Calculated properties

Be3ZnTe4 in P-43m, #215, Te self-interstitial (Te_i) by hybrid DFT (HSE06) → charge-state transition level (2+/0) referenced to the VBM 0.35 eV, charge-state transition level (2+/0) under the CBM 2.36 eV, charge-state transition level (0/2-) referenced to the VBM 2.32 eV, charge-state transition level (0/2-) under the CBM 0.40 eV
CoGeTe in Pbca, O on Te's site by r2SCAN with HSE06 band edges → charge-state transition level (1+/0) referenced to the VBM 0.06 eV, charge-state transition level (1+/0) under the CBM 0.74 eV, charge-state transition level (0/1-) referenced to the VBM 0.39 eV, charge-state transition level (0/1-) under the CBM 0.40 eV
PdCuSbS3 in P212121, #19, vanadium dopant on a Cu site by hybrid DFT (HSE06) (remark: further charges may be stable) → charge-state transition level (2+/1+) referenced to the VBM 0.52 eV, charge-state transition level (2+/1+) under the CBM 0.83 eV
Ba3In2O6 in I4/mmm, F on O's site, site 4e at 0 0 0.3 by hybrid DFT (HSE06) → charge-state transition level (1+/0) referenced to the VBM 2.09 eV, charge-state transition level (1+/0) under the CBM 0.01 eV
HfO2 (hafnium oxide) in Pca21, #29, vacancy–Ti complex (V_Hf–Ti_Hf) by PBE0 (remark: the host may rearrange around Ti_Hf–v_Hf(-1); Ti_Hf–v_Hf can rearrange into a lower defect) → charge-state transition level (1-/2-) referenced to the VBM 2.23 eV
tetragonal barium tungstate, Nb dopant on a W site (Nb_W) by hybrid DFT (HSE06) → charge-state transition level (2+/1+) referenced to the VBM 0.78 eV, charge-state transition level (2+/1+) under the CBM 5.53 eV, charge-state transition level (1+/1-) referenced to the VBM 1.61 eV, charge-state transition level (1+/1-) under the CBM 4.71 eV
Ag2MgSnS4 in I-4, Sn on Mg's site by DD-RSH-CAM (remark: further charges may be stable) → charge-state transition level (2+/1+) referenced to the VBM 1.46 eV, charge-state transition level (2+/1+) under the CBM 1.08 eV, charge-state transition level (1+/0) referenced to the VBM 1.63 eV, charge-state transition level (1+/0) under the CBM 0.91 eV
α-alumina in R-3c, #167, vacancy–Mg complex (V_Al–Mg_Al) by hybrid DFT (HSE06) (remark: Mg_Al–v_Al(+1) can rearrange into a lower defect; the host may rearrange around Mg_Al–v_Al(+1); Mg_Al–v_Al(0) can rearrange into a lower defect; Mg_Al–v_Al can rearrange into a lower defect) → charge-state transition level (1+/0) referenced to the VBM 1.09 eV, charge-state transition level (1+/0) under the CBM 7.02 eV
Al2Ag2TeS3 in C2, #5, Ni dopant on an Al site (Ni_Al) by r2SCAN with HSE06 band edges (remark: further charges may be stable) → charge-state transition level (0/1-) referenced to the VBM 1.05 eV, charge-state transition level (0/1-) under the CBM 1.55 eV
ZnCN2 (zinc cyanamide) in I-42d, #122, Cu dopant on a Zn site (Cu_Zn) by DD-RSH-CAM (remark: further charges may be stable) → charge-state transition level (1+/0) referenced to the VBM 0.80 eV, charge-state transition level (1+/0) under the CBM 5.50 eV, charge-state transition level (0/1-) referenced to the VBM 4.25 eV, charge-state transition level (0/1-) under the CBM 2.05 eV
cubic barium zirconate, Ba-site vacancy (V_Ba) by r2SCAN with HSE06 band edges → charge-state transition level (2+/1+) referenced to the VBM 0.13 eV, charge-state transition level (2+/1+) under the CBM 4.55 eV, charge-state transition level (1-/2-) referenced to the VBM 0.51 eV, charge-state transition level (1-/2-) under the CBM 4.17 eV
Pb2(SO4)F2 (lead fluoride sulfate) in C2/c, #15, F-site vacancy (V_F) by r2SCAN with HSE06 band edges (remark: further charges may be stable) → charge-state transition level (1+/1-) referenced to the VBM 3.33 eV, charge-state transition level (1+/1-) under the CBM 1.73 eV